Simulation summary

r2SCAN meta-GGA predicts that Heusler Ni2ZnGe (spin-orbit: if heavy) has a r2SCAN logarithmically averaged phonon energy ħω_log, with the spin-orbit coupling correction if any of 10.3 meV, a defect-free London length λL calculated with r2SCAN, including the spin-orbit correction if any of 36 nm, a ξ_clean (r²SCAN, incl. spin-orbit coupling correction, if any) of 337 nm, a relative width of the superconducting gap distribution on the Fermi surface in r2SCAN, with any spin-orbit coupling correction of 106 % and a r2SCAN λ⟨ω²⟩ with spin-orbit correction where applied of 113 meV².
r2SCAN meta-GGA gives Cu2 Pd6 Si1 (P42/mnm) a calculated bandgap energy of 0.0 eV.
HSE06 hybrid DFT predicts that Zr substituting for Pd in B2 PdAl (Pm-3m) (1 in 16) (remark: doubtful) has a substitution energy of 2.5 eV.
r2SCAN+rVV10 predicts that Se2 Ta1 (P-6m2) has a ΔEf of -0.9 eV per atom.
r2SCAN+rVV10 predicts that NH4(H2O2)F (Pnma) has a distance to the convex hull of 271 meV/atom, a cohesive energy per atom of 3.35 eV per atom and a D_calc of 1.56 g/cm³.
r2SCAN meta-GGA predicts that the (0001) surface of ilmenite CdTiO3 (R-3) has an E_vac − E_VBM of 5.8 eV.
r2SCAN meta-GGA predicts that La6Mg2N (Fm-3m) has a net magnetization of 0.2 μ_B/atom.
PBEsol+DMFT gives K2 Se4 Tl1 V1 (I-42m) (under 1 GPa) a highest long-lived on-site d-electron moment in the paramagnetic (PM) phase of 0.000 μB and a highest instantaneous on-site magnetic moment of the d electrons of 1.746 μB.
r2SCAN meta-GGA predicts that Pd6Cu5Au (Cmmm) has a closest Pd–Cu contact distance of 2.54 angstrom and a closest Pd–Au contact distance of 2.68 angstrom.
r2SCAN+rVV10 shifted to the HSE06 gap predicts that Cd2 Cs2 Mg1 Se4 (C2/m) has a calculated absorption onset energy minus bandgap of 0.10 eV, an E_onset (direct absorption, α = 10/μm) of 3.72 eV, a direct absorption coefficient at 589 nm of 0.00 per μm and an ideal solar cell efficiency η (thickness L = 0.5 μm, direct absorption) of 8.6 %.
r2SCAN meta-GGA gives Cu1 Rh2 Sn4 (R-3m) (remark: metallic, and in good metals electrons carry most of the heat) a bulk/shear modulus ratio of 2.84, a longitudinal sound velocity of 4.27 km/s, a vt of 2.09 km/s, a vm of 2.35 km/s, a characteristic Debye temperature Θ of 257 K and a minimum lattice thermal conductivity of 0.64 W m⁻¹ K⁻¹.
r2SCAN meta-GGA predicts that CsPbRhF6 (Imma) has an average QTAIM charge of Cs of 0.94 e, an average QTAIM charge of Pb of 1.62 e, an average QTAIM charge of Rh of 1.67 e and an average QTAIM charge of F of -0.71 e.
DFT-LDA gives the (001) facet of C3 Sc2 W2 (C2/m) (5.2 Å thick film) a calculated bandgap energy of 0.0 eV.
r2SCAN+U gives Mn2O3F (Amm2) an isochoric specific heat capacity (298 K) of 0.626 kJ/(kg K).
HSE06 with spin–orbit coupling predicts that the InGaAs (In content 50%)/In0.9375Ga0.0625As0.125P0.875 heterojunction, coherently strained to (001)-oriented InP has a conduction band offset ΔEc (positive if lower in In0.5Ga0.5As) of 0.234 eV, a valence band offset ΔEv (positive if lower in In0.9375Ga0.0625As0.125P0.875) of 0.360 eV, a calculated bandgap of In0.5Ga0.5As of 0.652 eV and a calculated bandgap of In0.9375Ga0.0625As0.125P0.875 of 1.25 eV.
HSE06 hybrid DFT predicts that SrO2 (Pnma) has a calculated bandgap energy of 4.2 eV.